DFT results

With hybrid DFT (HSE06), we obtain for In2WO6 (P42/mnm) a formation energy from the elements of -1.82 eV/atom.

Calculations on Zn2TaN3 (Cmc21) with r2SCAN+rVV10 yield a formation energy from the elements of -0.72 eV/atom.

Calculations on NaCaP (P-62m) with DFT (r2SCAN) yield a formation energy from the elements of -0.97 eV/atom.

With DFT-PBEsol, we obtain for Ti2AlSi3 (Amm2) a formation energy from the elements of -0.63 eV/atom.

With DFT (r2SCAN), we obtain for Hf3In2Ga (I4mm) a formation energy from the elements of -0.33 eV/atom.

With r2SCAN+rVV10, we obtain for Ba2La3Te6 (C2/m) a formation energy from the elements of -1.92 eV/atom.

With DFT (r2SCAN), we obtain for MgPd2In (P4/mmm) a formation energy from the elements of -0.66 eV/atom.

Calculations on HfTiMnNiSi2 (P21/m) with optB88-vdW yield a formation energy from the elements of -0.70 eV/atom.

With DFT (r2SCAN), we obtain for Ba3OTe2 (P4/nmm) a formation energy from the elements of -2.36 eV/atom.

Calculations on stibnite Sb2S3 (Pnma) with r2SCAN+D4 yield a formation energy from the elements of -0.32 eV/atom. When it is measured, the formation enthalpy is -0.312 eV/atom (298 K).

Calculations on InHf3N5 (Cmcm) with DFT (r2SCAN) yield a formation energy from the elements of -1.39 eV/atom.

Calculations on eulytite (bismuth orthosilicate) with LAK yield a formation energy from the elements of -2.19 eV/atom.